We ran PBE+D3(BJ) on 2H-SnS₂ and found that its cell volume V (Z = 1) is 67.55 Å³.
When trigonal MoW₂TaP₄ (P3m1) is calculated with LDA, the unit-cell volume (8 atoms) is 114.5 Å³ and the volume per atom is 14.32 Å³.